Q: What does r²SCAN give for cubic TaNbMoCr intermetallic (F-43m, #216)?
A: The electron occupation of the 3d subshell per chromium atom is 5.1 and the DOS-weighted average of E − EF over occupied Cr 3d states is -1.55 eV.

Q: What does r²SCAN give for tetragonal NbPd14In intermetallic (P4/mmm, #123)?
A: The electron occupation of the 5p subshell per indium atom is 2.0 and the DOS-weighted average of E − EF over occupied In 5p states is -3.87 eV.

Task: estimate the r²SCAN result for orthorhombic V3Rh3Pd2 intermetallic (Pmmm, #47).
Answer: electron occupation of the 3d subshell per vanadium atom 3.8, DOS-weighted average of E − EF over occupied V 3d states -2.04 eV, electron occupation of the 4d subshell per rhodium atom 8.3, DOS-weighted average of E − EF over occupied Rh 4d states -3.01 eV, electron occupation of the 4d subshell per palladium atom 9.1 and DOS-weighted average of E − EF over occupied Pd 4d states -3.97 eV

Q: What does r²SCAN give for RbKBeH4 (Cmcm)?
A: The electron occupation of the 4p subshell per rubidium atom is 6.0, the centroid of the occupied Rb 4p PDOS (E_VBM = 0) is -9.69 eV, the electron occupation of the 3p subshell per potassium atom is 6.0, the centroid of the occupied K 3p PDOS (E_VBM = 0) is -12.65 eV, the electron occupation of the 1s subshell per hydrogen atom is 1.2 and the centroid of the occupied H 1s PDOS (E_VBM = 0) is -1.13 eV.

Q: What does r²SCAN+rVV10 give for rhombohedral Rb3La3PuSe8 (rubidium lanthanum plutonium selenide) (R-3m, #166)?
A: The electron occupation of the 4p subshell per rubidium atom is 6.0, the centroid of the occupied Rb 4p PDOS (E_VBM = 0) is -10.23 eV, the electron occupation of the 5d subshell per lanthanum atom is 1.7, the electron occupation of the 4f subshell per lanthanum atom is 0.2, the centroid of the occupied La 4f PDOS (E_VBM = 0) is -0.80 eV and the electron occupation of the 6d subshell per plutonium atom is 2.4.

Task: estimate the r²SCAN result for Ce5Cm3N8 (R-3m).
Answer: electron occupation of the 5d subshell per cerium atom 1.6, DOS-weighted average of E − EF over occupied Ce 5d states -2.91 eV, electron occupation of the 4f subshell per cerium atom 1.0, DOS-weighted average of E − EF over occupied Ce 4f states -1.00 eV, number of electrons in occupied 6d states per curium atom 1.5 and centre of gravity of the filled curium 6d states with respect to the Fermi energy -2.81 eV

Task: estimate the r²SCAN result for monoclinic Li2Cu2NpSe4 (lithium copper neptunium selenide) (C2/m, #12).
Answer: electron occupation of the 3d subshell per copper atom 9.7, centroid of the occupied Cu 3d PDOS (E_VBM = 0) -2.27 eV, electron occupation of the 6d subshell per neptunium atom 2.4, electron occupation of the 5f subshell per neptunium atom 4.0, centroid of the occupied Np 5f PDOS (E_VBM = 0) -1.27 eV and electron occupation of the 4p subshell per selenium atom 4.8

Q: What does r²SCAN give for tetragonal NdCo2Ge2 (neodymium cobalt germanide) (I4/mmm, #139)?
A: The electron occupation of the 5d subshell per neodymium atom is 2.3, the DOS-weighted average of E − EF over occupied Nd 5d states is -2.64 eV, the electron occupation of the 3d subshell per cobalt atom is 7.9, the DOS-weighted average of E − EF over occupied Co 3d states is -1.93 eV, the electron occupation of the 4s subshell per germanium atom is 1.4 and the DOS-weighted average of E − EF over occupied Ge 4s states is -9.21 eV.

Q: What does r²SCAN give for cubic Ti2TaNb intermetallic (F-43m, #216)?
A: The electron occupation of the 3d subshell per titanium atom is 2.8, the DOS-weighted average of E − EF over occupied Ti 3d states is -1.25 eV, the electron occupation of the 5d subshell per tantalum atom is 4.1, the DOS-weighted average of E − EF over occupied Ta 5d states is -1.52 eV, the electron occupation of the 4d subshell per niobium atom is 4.5 and the DOS-weighted average of E − EF over occupied Nb 4d states is -1.59 eV.

Task: estimate the r²SCAN result for orthorhombic SnB2S4 (Cccm, #66).
Answer: electron occupation of the 5s subshell per tin atom 1.9, centroid of the occupied Sn 5s PDOS (E_VBM = 0) -5.48 eV, electron occupation of the 5p subshell per tin atom 1.5, electron occupation of the 2p subshell per boron atom 2.3, electron occupation of the 3p subshell per sulfur atom 4.4 and centroid of the occupied S 3p PDOS (E_VBM = 0) -3.49 eV

Q: What does r²SCAN give for tetragonal UFeGa5 intermetallic (P4/mmm, #123)?
A: The electron occupation of the 6d subshell per uranium atom is 3.2, the DOS-weighted average of E − EF over occupied U 6d states is -3.26 eV, the electron occupation of the 5f subshell per uranium atom is 2.9, the DOS-weighted average of E − EF over occupied U 5f states is -0.84 eV, the electron occupation of the 3d subshell per iron atom is 6.8 and the DOS-weighted average of E − EF over occupied Fe 3d states is -2.40 eV.

Q: What does r²SCAN give for orthorhombic La2Ni5Zn5 intermetallic (Pmmm, #47)?
A: The electron occupation of the 3d subshell per zinc atom is 9.9 and the DOS-weighted average of E − EF over occupied Zn 3d states is -7.52 eV.

Q: What does r²SCAN+rVV10 give for rhombohedral TlPbBr3 (thallium lead bromide) (R3c, #161)?
A: The electron occupation of the 4p subshell per bromine atom is 5.4 and the centroid of the occupied Br 4p PDOS (E_VBM = 0) is -1.88 eV.

Q: What does r²SCAN give for cubic NbMo2Cr intermetallic (F-43m, #216)?
A: The electron occupation of the 4d subshell per niobium atom is 4.2, the DOS-weighted average of E − EF over occupied Nb 4d states is -2.34 eV, the electron occupation of the 4d subshell per molybdenum atom is 5.2, the DOS-weighted average of E − EF over occupied Mo 4d states is -2.47 eV, the electron occupation of the 3d subshell per chromium atom is 5.1 and the DOS-weighted average of E − EF over occupied Cr 3d states is -1.70 eV.

Task: estimate the r²SCAN+rVV10 result for triclinic C3H7O8Yb (P-1, #2).
Answer: electron occupation of the 2p subshell per carbon atom 1.9, centroid of the occupied C 2p PDOS (E_VBM = 0) -5.78 eV, electron occupation of the 2p subshell per oxygen atom 4.8 and centroid of the occupied O 2p PDOS (E_VBM = 0) -3.14 eV

Task: estimate the r²SCAN result for hexagonal Mg3Pd2Ag3 intermetallic (P-62m, #189).
Answer: electron occupation of the 4d subshell per palladium atom 9.7, DOS-weighted average of E − EF over occupied Pd 4d states -3.12 eV, electron occupation of the 4d subshell per silver atom 9.9 and DOS-weighted average of E − EF over occupied Ag 4d states -4.92 eV